* SrLa (P-3m1): HSE06 lowest q = 0 optical phonon frequency ν_opt (minus sign if imaginary) 28.00 1/cm